Within r²SCAN, Pt2Co5NiGe4 [Fmm2] (remark: doubtful) is found to have a unit cell volume of 629.3 Å³, a number of formula units Z of 4 and a volume per atom of 13.11 Å³.
Within r2SCAN+U, trigonal BaMnIrO6 [P-31c] is found to have a conventional cell volume of 260.3 Å³ and a number of formula units Z of 2.
orthorhombic Sr3Pd2Au3 [Cmcm] was studied in r²SCAN, where its conventional cell volume equals 829.1 Å³ and its number of atoms in the cell equals 32.
Within r²SCAN, monoclinic Ag6AlGa3 [Cm] is found to have a unit cell volume of 337.6 Å³ and a number of formula units Z of 2.
Within GGA-PBEsol, B2 CoGa [Pm-3m] is found to have a unit cell volume (2 atoms) of 22.90 Å³.
rhombohedral CAl4Cl6O [R3m] was studied in PET-MAD-S 1.6+D3(BJ) (machine-learned potential), where its volume of the unit cell (hexagonal axes) equals 926.4 Å³ and its number of atoms in the cell equals 36.
Within GGA-PBE, cubic Mg3BIn [Pm-3m] is found to have a cell volume of 100.4 Å³ and a number of atoms in the cell of 5.
CsSc4As2Te3 [P-6m2] was studied in r2SCAN+rVV10, where its unit cell volume equals 265.0 Å³ and its number of formula units Z equals 1.
Sc3Li2Zn [P4/mmm] was studied in r²SCAN, where its volume of the unit cell (Z = 1) equals 121.8 Å³.
rhombohedral MoTiN2 [R3m] was studied in PET-MAD-S 1.6 (machine-learned potential), where its volume of the unit cell (hexagonal axes, Z = 3) equals 141.9 Å³.
Within EAM (force field), cubic Ag3Pb [Fm-3m] is found to have a conventional cell volume of 324.2 Å³, a number of atoms in the cell of 16 and a volume per atom of 20.27 Å³.
Within GGA-PBEsol, monoclinic Co2PdAu6 [C2/m] is found to have a unit cell volume (Z = 2) of 277.9 Å³ and a volume per atom of 15.44 Å³.
Within GGA-PBE, tetragonal Tl3CrCl5 [I4/mcm] is found to have a cell volume V (Z = 4) of 1107 Å³.
monoclinic W3Se4STe [Cm] was studied in PET-OMat-S+D3(BJ) (machine-learned potential), where its unit cell volume (Z = 2) equals 367.0 Å³.
tetragonal NbFeNiGa [I-4m2] was studied in GGA-PBEsol, where its unit cell volume equals 103.1 Å³ and its number of formula units Z equals 2.
Within r2SCAN+U+rVV10, orthorhombic TiBr2Cl [Amm2] is found to have a unit-cell volume (16 atoms) of 443.4 Å³.
LuBiO4 [I41/amd] was studied in PBEsol+U, where its cell volume (24 atoms) equals 361.9 Å³.
Within r²SCAN, orthorhombic TiPt5 [Cmmm] is found to have a unit-cell volume of 181.8 Å³ and a number of atoms in the cell of 12.
monoclinic MgCd2Te3 [C2] was studied in PET-MAD-S 1.6 (machine-learned potential), where its cell volume equals 371.2 Å³ and its number of atoms in the cell equals 12.
Within HSE06+D3, Sb2Te2S [R-3m] is found to have a unit cell volume (hexagonal axes, 15 atoms) of 413.4 Å³ and a volume per atom of 27.56 Å³.
CdSb-type ZnAs was studied in GGA-PBE, where its conventional cell volume (Z = 8) equals 322.1 Å³.
B2 CoFe was studied in WC, where its cell volume V (Z = 1) equals 22.03 Å³.
Within r²SCAN, tetragonal LiPd2CuH [P4/mmm] is found to have a unit-cell volume of 56.85 Å³ and a number of formula units Z of 1.
Within r2SCAN+rVV10, BaTiN2 [P4/nmm] is found to have a cell volume V (8 atoms) of 126.3 Å³.